Simulation summary

With r2SCAN, we obtain for the (10-14) surface of YZnGe (space group P63/mmc) (ending in Zn over Ge, Ge, Zn and 4 Y) a surface energy per unit area of 1.19 J m-2.
Calculations on yttrium magnesium manganese oxide (Y₂MgMnO₆) (space group C2/m) with r2SCAN+U yield an E_hull of 49 meV atom⁻¹ and a density of 5.38 g/cm³.
Calculations on Mo1 O2 P1 Sr1 (space group P4/mmm) (at a pressure of 4 GPa) with HSE06 yield a calculated bandgap of 0.00 eV.
With r2SCAN+SOC, we obtain for conduction-band electrons in intermetallic Pt₃Ga₇ (space group Im-3m) (remark: The undoped crystal's own electrons and holes change the coefficient by 10 μV/K or more up to 10²¹ per cm³ at 300 K, up to 10²¹ at 600 K and up to 10²¹ at 900 K, and the second set's often at heavier doping and lower temperature too. Those values, of which some even have their sign reversed, hang on the overlap, and on giving electrons and holes the same relaxation time. HSE06 gives these bands no gap) a 300 K Seebeck coefficient when doped to 1e+18 carriers per cubic centimeter of -1 μV/K, a 300 K Seebeck coefficient when doped to 1e+19 carriers per cubic centimeter of -1 μV/K, a 300 K Seebeck coefficient when doped to 1e+20 carriers per cubic centimeter of -1 μV/K and a 300 K Seebeck coefficient when doped to 1e+21 carriers per cubic centimeter of 1 μV/K.